{"formula": "Ca2Sn3O8 (calcium tin oxide)", "sg": "C2/m", "xc": "G0W0@r²SCAN (with r²SCAN's spin-orbit coupling added)", "calculated minimum direct band gap (G0W0+SOC) [eV]": 5.27, "calculated difference between the direct and fundamental band gaps (G0W0+SOC) [eV]": 0.30}
{"formula": "InAsO3", "sg": "Pnma", "xc": "G0W0@r²SCAN (with r²SCAN's spin-orbit coupling added)", "calculated minimum direct band gap (G0W0+SOC) [eV]": 4.01, "calculated difference between the direct and fundamental band gaps (G0W0+SOC) [eV]": 0.12}
{"formula": "Zn3SiAs2S2", "sg": "P-4m2", "xc": "G0W0@r²SCAN (with r²SCAN's spin-orbit coupling added)", "calculated minimum direct band gap (G0W0+SOC) [eV]": 1.77, "calculated difference between the direct and fundamental band gaps (G0W0+SOC) [eV]": 0.00}
{"formula": "PbSb2O6", "sg": "P-31m", "xc": "G0W0@r²SCAN (with r²SCAN's spin-orbit coupling added)", "calculated minimum direct band gap (G0W0+SOC) [eV]": 4.34, "calculated difference between the direct and fundamental band gaps (G0W0+SOC) [eV]": 0.46}
{"formula": "Ruddlesden-Popper Ba2ZrO4", "xc": "G0W0@r²SCAN (with r²SCAN's spin-orbit coupling added)", "calculated minimum direct band gap (G0W0+SOC) [eV]": 5.38, "calculated difference between the direct and fundamental band gaps (G0W0+SOC) [eV]": 0.17}
{"formula": "Rb2Mg2S3 (rubidium magnesium sulfide)", "sg": "C2/m", "xc": "G0W0@r²SCAN (with r²SCAN's spin-orbit coupling added)", "calculated minimum direct band gap (G0W0+SOC) [eV]": 4.42, "calculated difference between the direct and fundamental band gaps (G0W0+SOC) [eV]": 0.04}
{"formula": "PbReO4Cl", "sg": "Pmn21", "xc": "G0W0@r²SCAN (with r²SCAN's spin-orbit coupling added)", "calculated minimum direct band gap (G0W0+SOC) [eV]": 5.44, "calculated difference between the direct and fundamental band gaps (G0W0+SOC) [eV]": 0.09}
{"formula": "Rb2LiCuMg2Te4", "sg": "C222", "xc": "G0W0@r²SCAN (with r²SCAN's spin-orbit coupling added)", "calculated minimum direct band gap (G0W0+SOC) [eV]": 3.19, "calculated difference between the direct and fundamental band gaps (G0W0+SOC) [eV]": 0.00}